Simulation summary

We ran r²SCAN, harmonic on CaNiBN [P4/nmm] and found that its r2SCAN vibrational entropy at 298 K is 73.2 J/(mol K), its frequency of the top phonon branch at Γ at the r2SCAN level, ignoring LO-TO splitting is 1272 cm^-1, its largest imaginary phonon frequency (r2SCAN, given as negative, 0 if none) is 0 cm^-1, its r2SCAN-calculated lowest optical vibrational frequency at Γ (minus sign for imaginary modes) is 145 cm^-1, its ⟨ω_ph⟩ (r2SCAN) is 376 cm^-1 and its r2SCAN-calculated energy of zero-point motion is 70.0 meV per atom.
We ran DFT-r2SCAN on CaAu5In [I-4m2] and found that its E_hull is 0.0 meV per atom, its atomization energy per atom is 3.55 eV/atom, its electronic DOS g(E_F) is 0.31 per eV per atom, its bare Sommerfeld coefficient is 5.04 mJ/(mol K²), its ρ_calc is 13.48 g cm⁻³ and its heat of formation with spin-orbit effects included is -0.468 eV/atom.
When the (1 1 0) surface of ordered Hf0.8Ti0.2N [I4/m] (d_slab = 5.0 Å) is calculated with PBEsol+DMFT, the γ is 2.588 mJ/(mol K²).
When CaAl2S4 [I422] is calculated with DFT-r2SCAN, the S(298.15 K) is 182.14 J/(mol K).